Formula & Space group & Case & Method & Result & experiment \\
\hline
ZrRhCu & Imm2 & - & r²SCAN & absorption cross section per particle volume (C$_{abs}$/V) for a small sphere immersed in water, 400 to 700 nm 9.4 μm²/μm³; absorption cross section per particle volume (C$_{abs}$/V) for a small sphere immersed in water, 700 to 1350 nm 5.9 μm²/μm³ & - \\
Rh$_2$PtIn & I4/mmm & - & r²SCAN & formation energy per atom -0.3 eV/atom & - \\
Mg$_{14}$CdZnO$_{16}$ & P4/mmm & - & r²SCAN & r.m.s. amplitude of thermal vibration of O along the c-axis at T = 298 K 0.066 Å; u$_{rms}$,⊥c(O, 298 K) 0.066 Å & - \\
Sr$_2$ZnBr$_6$ & P2$_1$/c & - & r2SCAN+rVV10 & conduction-band effective mass 0.60 m_0 & - \\
α-GeSe & - & structure relaxed with r2SCAN+rVV10 & HSE & calculated band gap 1.4 eV & band gap = 1.16 eV (orthorhombic) \\
Hf$_2$NbSe$_6$ & C2/m & - & r2SCAN+rVV10 & formation energy per atom -1.3 eV/atom & - \\
MgCu$_2$/AlGaN$_2$(10$\bar{1}$0) interface & - & - & r²SCAN & interfacial energy 1.22 J/m^2 & - \\
perovskite LiNiH$_3$ & - & - & HSE & mean atomic volume 7 Å³/atom & - \\
B3As2Sb & Imm2 & - & r²SCAN & average high-frequency dielectric constant 9.984; isotropically averaged refractive index n(λ → ∞) 3.160 & - \\
Ni$_3$GaSi$_2$ & P6/mmm & - & r²SCAN & formation energy per atom -0.5 eV/atom & - \\
GdTc$_3$O$_{12}$ & R3c & - & r²SCAN & magnetic moment 0.4 μB per atom & - \\
Rh$_2$AuZn$_3$ & P4/mmm & - & r²SCAN & ⟨ε$_2$^inter⟩ (800–2500 nm) 35 & - \\